First-principles data

r²SCAN+U predicts that BaNiO2 (Cmcm) has a bulk modulus without zero-point or thermal effects of 84 GPa, a modulus of hydrostatic compression at a temperature of 0 K of 81 GPa, a modulus of hydrostatic compression at a temperature of 300 K of 77 GPa, an isobaric heat capacity at room temperature of 83.2 J/(mol K) and a specific heat capacity at room temperature of 0.365 J g⁻¹ K⁻¹. r²SCAN predicts that Ba2H3Br (P-3m1, #164) has a bulk modulus without zero-point or thermal effects of 31 GPa, a modulus of hydrostatic compression at a temperature of 0 K of 29 GPa, a modulus of hydrostatic compression at a temperature of 300 K of 28 GPa, an isobaric heat capacity at room temperature of 108.6 J/(mol K) and a specific heat capacity at room temperature of 0.303 J g⁻¹ K⁻¹.